Calculated properties

Calculations on Y5CoSb2 (Pnma) with r²SCAN+rVV10 yield a unit-cell volume (32 atoms) of 842.9 Å³ and a volume per atom of 26.34 Å³.
Calculations on Y2Sc2GaN5 (I4/mmm) with PET-OMAD-S (machine-learned potential) yield a unit-cell volume (Z = 2) of 245.8 Å³.
Calculations on bismuth iron garnet (Bi3Fe5O12) with DFT (r2SCAN) yield a unit-cell volume of 1998 Å³ and a number of formula units Z of 8.
Calculations on ScPtAu (I4mm) with DFT (r2SCAN) yield a unit-cell volume (Z = 2) of 106.1 Å³.
Calculations on gallium monoxide (GaO) (Immm) with DFT (r2SCAN) yield a unit-cell volume of 107.1 Å³ and a number of formula units Z of 4.
With DFT (r2SCAN), we obtain for Pd5Hg (Cm) a unit-cell volume of 756.0 Å³ and a number of formula units Z of 8.
Calculations on β-H2NiO2 with LDA+U yield a unit-cell volume (Z = 1) of 35.25 Å³.
Calculations on CdNi4Ho (F-43m) with DFT (r2SCAN) yield a unit-cell volume of 333.8 Å³, a number of formula units Z of 4 and a volume per atom of 13.91 Å³.